compound & space group & method & result \\
\hline
TiTa4Ir5 & P4/mmm & r²SCAN & Ti 3d orbital occupancy per atom 2.8; centre of gravity of the occupied Ti 3d states with respect to the Fermi energy -3.05 eV; Ta 5d orbital occupancy per atom 3.9; centre of gravity of the occupied Ta 5d states with respect to the Fermi energy -2.95 eV; Ir 5d orbital occupancy per atom 7.9; centre of gravity of the occupied Ir 5d states with respect to the Fermi energy -3.51 eV \\
C₃Ge₃Mo₄Nb₂ & C2/c & r²SCAN & Ge 4p orbital occupancy per atom 2.7; centre of gravity of the occupied Ge 4p states with respect to the Fermi energy -3.66 eV; C 2p orbital occupancy per atom 3.1; centre of gravity of the occupied C 2p states with respect to the Fermi energy -5.29 eV \\
BaSrTe₃Zn & Pnma & r2SCAN+rVV10 & Te 5p orbital occupancy per atom 5.3; barycentre of the filled part of the Te 5p band referenced to the valence band edge Ev -1.65 eV \\
B₄CaRh & Cmmm & r²SCAN & Rh 4d orbital occupancy per atom 8.0; centre of gravity of the occupied Rh 4d states with respect to the Fermi energy -3.66 eV; B 2p orbital occupancy per atom 2.6; centre of gravity of the occupied B 2p states with respect to the Fermi energy -4.26 eV \\
LaO₅Rh₂ & Pnma & r²SCAN & O 2p orbital occupancy per atom 4.8; centre of gravity of the occupied O 2p states with respect to the Fermi energy -4.03 eV \\
LaPtIn & Pnma & r²SCAN & La 5d orbital occupancy per atom 2.1; centre of gravity of the occupied La 5d states with respect to the Fermi energy -2.67 eV; La 4f orbital occupancy per atom 0.2; centre of gravity of the occupied La 4f states with respect to the Fermi energy -2.08 eV; Pt 5d orbital occupancy per atom 8.9; centre of gravity of the occupied Pt 5d states with respect to the Fermi energy -3.46 eV \\
Au₄HfPd₂ & C2/m & r²SCAN & Hf 5d orbital occupancy per atom 2.9; centre of gravity of the occupied Hf 5d states with respect to the Fermi energy -4.16 eV; Pd 4d orbital occupancy per atom 9.3; centre of gravity of the occupied Pd 4d states with respect to the Fermi energy -3.46 eV; Au 5d orbital occupancy per atom 9.6; centre of gravity of the occupied Au 5d states with respect to the Fermi energy -5.15 eV \\
CsKSn2Bi2 & P3m1 & r2SCAN+rVV10 & Cs 5p orbital occupancy per atom 5.9; barycentre of the filled part of the Cs 5p band referenced to the valence band edge Ev -10.17 eV; K 3p orbital occupancy per atom 6.0; barycentre of the filled part of the K 3p band referenced to the valence band edge Ev -15.28 eV; Sn 5s orbital occupancy per atom 1.7; barycentre of the filled part of the Sn 5s band referenced to the valence band edge Ev -6.87 eV \\